DFT-r2SCAN predicts that AgCu$_{2}$TaS$_{4}$ (space group I-42m, no. 121) has a density of states effective mass for electrons of 0.59 m₀, an effective conduction band density of states (300 K) of 1.1e+19 per cm³, an energy offset of the second conduction band from the first of 0.53 eV, an effective hole mass of 0.83 m₀, a hole DOS mass m$_{dh}$ of 1.3 m₀ and an effective density of states for holes at T = 300 K of 3.7e+19 per cm³.
DFT-r2SCAN gives Fr2NaEuF6 (space group Fm-3m) a density of states effective mass for electrons of 14 m₀, an effective conduction band density of states (300 K) of 1.3e+21 per cm³, a splitting between the lowest CB and the next like-spin CB of 4.67 eV, a separation between E$_{c}$↑ and E$_{c}$↓ of 3.75 eV, a hole DOS mass m$_{dh}$ of 35 m₀ and an effective density of states for holes at T = 300 K of 5.1e+21 per cm³.